Formula  Space group  Theory  Remark  Result
HgS  P6₃mc  r²SCAN  -  cell volume V (Z = 8) 418.9 Å³
CsTlZrTe₂Se  P2₁/c  r²SCAN  -  unit cell volume (Z = 4) 904.6 Å³
PbB₂Se₄  I422  LDA  -  cell volume 290.8 Å³; number of atoms in the cell 14
Eu₂TeS  R3̄m  PBE  -  unit cell volume (hexagonal axes, 12 atoms) 356.0 Å³; volume per atom 29.67 Å³
antifluorite Mg₂Si  -  r2SCAN+D3(BJ)  -  unit cell volume 250.3 Å³; number of formula units Z 4
Ba₈As₄OH₂  I4/mmm  SevenNet-0 (machine-learned potential)  -  unit-cell volume 960.1 Å³; number of formula units Z 2; volume per atom 32.00 Å³
MgRu₃B₄  P6₃/m  r2SCAN+rVV10  -  volume of the unit cell 161.4 Å³; number of formula units Z 2; volume per atom 10.09 Å³
SrZrSb2O8  Cmmm  SevenNet-l3i5+D3(BJ) (machine-learned potential)  -  unit cell volume 325.7 Å³; number of atoms in the cell 24; volume per atom 13.57 Å³
ThTc₃C  Pm3̄m  r2SCAN+rVV10  -  unit-cell volume 75.85 Å³; number of atoms in the cell 5; volume per atom 15.17 Å³
MoAu3  R-3m  HSE06  -  unit-cell volume (hexagonal axes, Z = 3) 202.0 Å³
Mn₉Cu₃C₂N  P3̄m1  PET-OMat-S (machine-learned potential)  -  unit-cell volume (Z = 1) 169.7 Å³
In₂B₂SbAs₂P  Pmm2  PBE  -  unit-cell volume (8 atoms) 171.7 Å³
Nb2Ru2Zn  Cmcm  r²SCAN  -  unit cell volume (20 atoms) 305.6 Å³
Lu₂Mo₄O₁₅  P2₁/c  HSE06  -  cell volume 662.3 Å³; number of atoms in the cell 42
Ti₅Cu  Cmmm  r²SCAN  -  cell volume V (12 atoms) 194.1 Å³
SiGe  Cm  AM05  -  volume of the unit cell 434.8 Å³; number of formula units Z 10; volume per atom 21.74 Å³
Mo2Re2S5Te3  Pm  r2SCAN+D3(BJ)  -  unit-cell volume 244.8 Å³; number of formula units Z 1; volume per atom 20.40 Å³
SrMnNiAs2  I-4m2  LDA  doubtful  unit-cell volume 172.9 Å³; number of formula units Z 2; volume per atom 17.29 Å³
Pb₂CdSnS₄  Pmm2  PET-OMAD-S (machine-learned potential)  -  unit cell volume 188.9 Å³; number of atoms in the cell 8
Y₃ZrRh₄  P4/mmm  PBEsol  -  unit cell volume 150.9 Å³; number of atoms in the cell 8
K2O2  Cmce  vdW-DF3-opt2  -  volume of the conventional unit cell 297.8 Å³; number of atoms in the cell 16
Co₂In₂Al  Cmce  PBE  -  unit cell volume (40 atoms) 639.2 Å³
Ga₂B₂N₃Sb  R3m  rev-vdW-DF2  -  conventional cell volume (hexagonal axes, 24 atoms) 279.0 Å³
ZrTi₂Ni  Cmcm  r²SCAN  -  unit-cell volume (Z = 4) 270.9 Å³
full-Heusler Co₂FeSi  -  vdW-DF2  -  cell volume V 189.3 Å³; number of formula units Z 4
half-Heusler UPtSn  -  HSE06  -  unit cell volume 295.5 Å³; number of formula units Z 4
C14 TiMn₂  -  LDA  -  volume of the unit cell (Z = 4) 141.7 Å³
InScNP  P3m1  PET-OMAD-S (machine-learned potential)  -  volume of the conventional unit cell (4 atoms) 76.49 Å³; volume per atom 19.12 Å³
GaSc₂H₉  P3̄m1  PBE  -  cell volume 158.6 Å³; number of atoms in the cell 12
Ba₄Zn₆TlInSn₈  I4̄2m  PET-OMat-S (machine-learned potential)  -  unit cell volume (Z = 2) 1122 Å³
RbBi₂F₇  P1  r2SCAN+rVV10  -  volume of the unit cell (Z = 1) 170.1 Å³; volume per atom 17.01 Å³
rock-salt CsF  -  PBEsol  -  unit-cell volume 211.8 Å³; number of formula units Z 4